First-principles data

When RbZnSF in P63mc is calculated with DFT (r2SCAN), the conventional cell volume is 175.6 Å³, the number of formula units Z is 2 and the volume per atom is 21.95 Å³.
When Ti2VPt5 in Ibam is calculated with DFT (r2SCAN), the conventional cell volume is 483.8 Å³ and the number of formula units Z is 4.